Calculated properties

At the r2SCAN level, Pd15Sn4Bi (P4/mmm, #123) shows a color coordinate L* of 85, a redness (a*) of -1, a yellowness (b*) of 2 and a CIE 1976 a,b chroma of 2.

According to r2SCAN, Mg3InGa8 (P3m1, #156) has an imaginary part of the dielectric constant due to interband transitions at 3 eV of 7.8 and an imaginary part of the dielectric constant due to interband transitions at 5 eV of 1.6.

At the r2SCAN+U level, Sr5Co2F16 (Ccce, #68) shows a hole mass along the a-axis of 14 mₑ.

According to HSE06, interstitial O in CrVO4-type InPO4 (remark: further charges may be stable) has a (0/2-) defect level above the top of the valence band of 3.37 eV and a (0/2-) defect level below the bottom of the conduction band of 1.09 eV.

At the r2SCAN level, Cu2CdB2O6 (P21/c) shows a pressure derivative of the band gap of -4.7 meV/GPa, a calculated change in band gap per unit volumetric strain of 0.32 eV, a calculated derivative of the smallest direct gap with respect to ln V of 0.46 eV, a volume scaling exponent of the magnetic moment of 0.08 and a bulk modulus of elasticity of 68.7 GPa.

According to HSE06, a chemically disordered alloy of Ba4Nb0.5Ta1.5O9 (P63/m, #176) has a calculated bandgap of 5.42 eV.

According to r2SCAN, sulvanite-type Cu3TaS4 (calculated at 600 K) has an upper cut-off frequency enclosing 50% of the integrated spectral thermal conductivity κ(ω) for 100 nm grains of 48 cm^-1 and an upper cut-off frequency enclosing 90% of the integrated spectral thermal conductivity κ(ω) for 100 nm grains of 76 cm^-1.

According to r2SCAN, Y2ScAlO6 (P21/c, #14) has an average vibrational frequency of the yttrium atoms of 183 cm^-1, an average vibrational frequency of the scandium atoms of 320 cm^-1, an average vibrational frequency of the aluminum atoms of 408 cm^-1 and an average vibrational frequency of the oxygen atoms of 437 cm^-1.

At the HSE06 level, mobile electrons in NaTbSe2 (R-3m, #166) shows a thermopower at room temperature for a doping level of 1e+18 cm⁻³ of -518 uV/K, a thermopower at room temperature for a doping level of 1e+19 cm⁻³ of -321 uV/K, a thermopower at room temperature for a doping level of 1e+20 cm⁻³ of -142 uV/K and a thermopower at room temperature for a doping level of 1e+21 cm⁻³ of -38 uV/K.

According to r2SCAN, Mn2Si (P63/mmc, #194) has an enthalpy of formation of -0.26 eV/atom.

According to PET-MAD-S 1.6 (machine-learned potential), Ca6ZrSe8 (Fm-3m) (-2.25% biaxial strain in the (001) plane) has a volume of 26.3 Å^3/atom.

At the PET-MAD-S 1.6 (machine-learned potential) level, TlPbGaH6 (P3m1, #156) shows a lowest zone-center optical phonon frequency (negative if imaginary) of 45.75 cm^-1.